Q: What does HSE06 give for a pair made of silicon on the gallium site and nitrogen on the oxygen site (Si_Ga–N_O) in InGaZnO4 (space group P2/m) (chemically ordered alloy)?
A: The net spin moment (charge +3) is 1 μB, the net spin moment (charge +2) is 0 μB, the net spin moment (charge +1) is 1 μB and the net spin moment (charge 0) is 0 μB.

Task: estimate the HSE06 result for a pair made of phosphorus on the germanium site and phosphorus on the germanium site (P_Ge–P_Ge) in zincblende Si0.5Ge0.5 (chemically ordered alloy) (remark: P_Ge–P_Ge can rearrange into a lower defect).
Answer: net spin moment (charge +2) 0 μB and net spin moment (charge +1) 1 μB

Q: What does HSE06 give for an yttrium vacancy defect (Vac_Y) in C-type Y2O3?
A: The net spin moment (charge 0) is 1 μB and the net spin moment (charge -3) is 0 μB.

Q: What does HSE06 give for a pair made of sodium on the cadmium site and sodium on the cadmium site (Na_Cd–Na_Cd) in CdTe (remark: a lower state of Na_Cd–Na_Cd(0) may be missing)?
A: The net spin moment (charge 0) is 0 μB.

Task: estimate the HSE06 result for a pair made of iron on the gallium site and aluminum on the gallium site (Fe_Ga–Al_Ga) in monoclinic Ga2O3 (remark: another spin is within 0.1 eV).
Answer: net spin moment (charge +1) 4 μB

Task: estimate the HSE06 result for a pair made of lithium on the zinc site and fluorine on the oxygen site (Li_Zn–F_O) in ZnO.
Answer: net spin moment (charge 0) 0 μB

Task: estimate the HSE06 result for a pair made of carbon on the nitrogen site and carbon on the nitrogen site (C_N–C_N) in Si2N2O (space group Cmc2_1).
Answer: net spin moment (charge +2) 0 μB, net spin moment (charge 0) 2 μB, net spin moment (charge -1) 1 μB and net spin moment (charge -2) 0 μB

Q: What does HSE06 give for a pair made of silicon on the hafnium site and indium on the hafnium site (Si_Hf–In_Hf) in monoclinic HfO2 (remark: the host may rearrange around In_Hf–Si_Hf(+1))?
A: The net spin moment (charge +1) is 2 μB.

Task: estimate the HSE06 result for a pair made of a zinc vacancy defect and chlorine on the tellurium site (Vac_Zn–Cl_Te) in ZnTe.
Answer: net spin moment (charge 0) 1 μB and net spin moment (charge -1) 0 μB

Q: What does HSE06 give for B on C's site next to Sc on Si's site in 4H-SiC (space group P63mc) (remark: B_C–Sc_Si can rearrange into a lower defect)?
A: The net spin moment (charge 0) is 0 μB, the net spin moment (charge -1) is 1 μB and the net spin moment (charge -2) is 0 μB.

Q: What does HSE06 give for a pair made of a manganese interstitial and substitutional boron (Mn_i–B_Si) in Si?
A: The net spin moment (charge +1) is 5 μB and the net spin moment (charge 0) is 4 μB.

Q: What does HSE06 give for a pair made of nitrogen on the oxygen site and gallium on the aluminum site (N_O–Ga_Al) in theta-Al2O3?
A: The net spin moment (charge +3) is 0 μB, the net spin moment (charge +1) is 0 μB, the net spin moment (charge 0) is 1 μB and the net spin moment (charge -1) is 0 μB.

Q: What does HSE06 give for a vacancy of Si next to interstitial H in alpha-quartz SiO2 (space group P3221) (remark: v_Si–H_i(-3) may not be converged)?
A: The net spin moment (charge -3) is 0 μB.

Q: What does HSE06 give for a pair made of phosphorus on the nitrogen site and magnesium on the gallium site (P_N–Mg_Ga) in GaN (remark: Mg_Ga–P_N can rearrange into a lower defect)?
A: The net spin moment (charge 0) is 1 μB and the net spin moment (charge -1) is 0 μB.

Task: estimate the HSE06 result for C on B's site next to N on B's site in h-BN (space group P63/mmc).
Answer: net spin moment (charge +2) 1 μB, net spin moment (charge +1) 0 μB, net spin moment (charge 0) 1 μB and net spin moment (charge -1) 0 μB

Q: What does HSE06 give for a pair made of a fluorine interstitial and a fluorine interstitial (F_i–F_i) in bixbyite In2O3 (remark: F_i–F_i(+1) can rearrange into a lower defect; F_i–F_i can rearrange into a lower defect; another spin is within 0.1 eV)?
A: The net spin moment (charge +1) is 1 μB.

Task: estimate the HSE06 result for a pair made of titanium on the molybdenum site and nitrogen on the sulfur site (Ti_Mo–N_S) in 2H-MoS2 (space group P6_3/mmc).
Answer: net spin moment (charge -1) 0 μB and net spin moment (charge -2) 1 μB

Task: estimate the HSE06 result for a pair made of a gallium vacancy defect and silicon on the arsenic site (Vac_Ga–Si_As) in GaAs (remark: Si_As–v_Ga can rearrange into a lower defect).
Answer: net spin moment (charge -2) 0 μB and net spin moment (charge -3) 1 μB

Task: estimate the HSE06 result for a pair made of yttrium on the zirconium site and lanthanum on the zirconium site (Y_Zr–La_Zr) in ordered Hf0.5Zr0.5O2 (space group Pc) (chemically ordered alloy).
Answer: net spin moment (charge 0) 0 μB and net spin moment (charge -2) 0 μB

Q: What does HSE06 give for Ca on Al's site next to a vacancy of Al in wurtzite AlN (space group P63mc) (remark: Ca_Al–v_Al can rearrange into a lower defect)?
A: The net spin moment (charge -2) is 2 μB and the net spin moment (charge -3) is 1 μB.

Task: estimate the HSE06 result for Si on In's site next to a vacancy of In in CuAu-I ordered InGaAs2 (space group P-4m2) (an ordered alloy).
Answer: net spin moment (charge -1) 1 μB and net spin moment (charge -2) 0 μB

Q: What does HSE06 give for N on O's site next to Sr on La's site in hexagonal La2O3 (space group P-3m1) (remark: the host may rearrange around N_O–Sr_La(+4); N_O–Sr_La(+4) may not be converged)?
A: The net spin moment (charge +4) is 0 μB.

Task: estimate the HSE06 result for a pair made of tantalum on the zirconium site and carbon on the oxygen site (Ta_Zr–C_O) in baddeleyite (ZrO2) (remark: the host may rearrange around C_O–Ta_Zr(+7); C_O–Ta_Zr(+7) may not be converged).
Answer: net spin moment (charge +7) 0 μB

Task: estimate the HSE06 result for fluorine on the oxygen site (F_O) in α-SnO.
Answer: net spin moment (charge +1) 0 μB